First-principles data

[PBEsol+DMFT] IrRh2Co4 in Imm2: Sommerfeld coefficient γ = 66.311 mJ/(mol K²)
[PBEsol+DMFT] (100)-oriented tetragonal Nb₄N₅ surface in I4/m, t_film = 3.4 Å: Sommerfeld coefficient γ = 7.398 mJ/(mol K²)
[PBEsol+DMFT] tetragonal TiCoPtAl in I4̄m2: Sommerfeld coefficient γ = 5.236 mJ/(mol K²)
[PBEsol+DMFT] orthorhombic WRuCoNi in Pmmm, +3% biaxial strain parallel to (001), zero out-of-plane strain: Sommerfeld coefficient γ = 19.544 mJ/(mol K²)
[PBEsol+DMFT] rhombohedral Ti₅Ga₂C₃ in R3̄m: Sommerfeld coefficient γ = 8.10 mJ/(mol K²)
[PBEsol+DMFT] face-centered cubic Rh, uniaxial ε_[110] = +2%, ε_⊥ = 0: Sommerfeld coefficient γ = 3.866 mJ/(mol K²) [expt.: unstrained Rh (Fm-3m): Sommerfeld coefficient 4.9 mJ/(mol K²) (from 1.2 to 2.0 K data)]
[PBEsol+DMFT] Rh5Pb3 in Cmmm: Sommerfeld coefficient γ = 16.072 mJ/(mol K²)
[PBEsol+DMFT] RhAl8 in I4/mmm, (100) surface, 4.2 Å film: Sommerfeld coefficient γ = 17.289 mJ/(mol K²)
[PBEsol+DMFT] orthorhombic Mo₂VSnS₈ in Imm2: Sommerfeld coefficient γ = 32.22 mJ/(mol K²)
[PBEsol+DMFT] rhombohedral Rh₂Ni₃ in R3̄m: Sommerfeld coefficient γ = 35.740 mJ/(mol K²)
[PBEsol+DMFT] Zr2Ni2Sb, (100) film, about 10 Å thick (on the ordered crystal's own axes), with Co for the outermost Ni: Sommerfeld coefficient γ = 13.190 mJ/(mol K²)
[PBEsol+DMFT] tetragonal WCo₂GeSi₂ in P4mm: Sommerfeld coefficient γ = 10.434 mJ/(mol K²)